Calculated properties

DFT-r2SCAN gives triclinic BaCo₂SnN₂ (P1̄) (remark: the magnetic order is undecided) a largest atomic magnetic moment of 2.01 μB and a Fermi-level spin polarization magnitude of 38 %.